* Mg2Nb2O7 in C2/m, no. 12: r2SCANh V/N 13.4 Å³/atom
* C8H8OS in P21/c, no. 14: r2SCAN+rVV10 E above hull 213 meV per atom, atomization energy per atom 4.87 eV atom⁻¹, theoretical density 1.46 g/cm^3
* Sr2YMn2GaO7 in Ima2, no. 46: r2SCAN+U VB1–VB2 splitting in the spin channel of the VBM 0.00 eV
* BaThBr6 in Pmma, no. 51: r2SCAN+rVV10 linear pressure coefficient of E_g 10.4 meV/GPa, computed change in band gap per unit volumetric strain -0.29 eV, computed logarithmic volume derivative of the minimum direct bandgap -0.75 eV, inverse volume compressibility 27.8 GPa